| crystal | method | valence band offset of AlGaAs2 with respect to Au2O3 [eV] |
|---|---|---|
| tetragonal AlGaAs2 (100) [zincblende (110)]/orthorhombic Au2O3 (110) heterointerface | r2SCAN+rVV10 with HSE06 band edges | 0.827 |